- chalcopyrite MgSnP2: r2SCAN+rVV10 conventional cell volume (Z = 4) 396.8 Å³, volume per atom 24.80 Å³
- A15 V3Co: PET-OMat-S (machine-learned potential) unit cell volume (Z = 2) 100.4 Å³, volume per atom 12.54 Å³
- FeAlBP3O12 (P-3): r2SCAN+U volume of the unit cell (36 atoms) 401.0 Å³, volume per atom 11.14 Å³
- alpha-beryllium bromide: r2SCAN+D4 unit-cell volume (Z = 4) 324.2 Å³
- W2RuB2 (Pnnm): DFT-r2SCAN unit cell volume 221.4 Å³, number of formula units Z 4
- Zr2CN (I41/amd): DFT-r2SCAN volume of the unit cell (16 atoms) 201.1 Å³, volume per atom 12.57 Å³
- Ga7AlAs2Sb6 (Pm): DFT (LDA) cell volume V (16 atoms) 423.1 Å³
- NiCr2GeO6 (R3): DFT-r2SCAN unit cell volume (hexagonal axes, 30 atoms) 288.6 Å³, volume per atom 9.620 Å³
- AuAg2In (F222): DFT-PBEsol cell volume 284.2 Å³, number of formula units Z 4
- HfTiNiSi2 (I-4m2): PET-OMat-S+D3(BJ) (machine-learned potential) unit cell volume (10 atoms) 147.6 Å³
- CaZnOS (calcium zinc oxysulfide) (P63mc): DFT-HSE06 unit cell volume (8 atoms) 140.2 Å³
- Ga4S4TeSe (Cm): r2SCAN+D3(BJ) volume of the conventional unit cell 457.3 Å³, number of formula units Z 2
- Mg3WPt12 (P4/mmm): SevenNet-l3i5 (machine-learned potential) unit cell volume (16 atoms) 249.6 Å³
- SrIn2P2 (R-3m): PET-OMat-S+D3(BJ) (machine-learned potential) volume of the unit cell (hexagonal axes) 387.8 Å³, number of atoms in the cell 15
- NiAs-type niobium monosulfide (P63/mmc): DFT-HSE06 volume of the unit cell (4 atoms) 61.00 Å³
- L12 TaIr3 (Pm-3m): DFT-HSE06 unit cell volume 58.60 Å³, number of formula units Z 1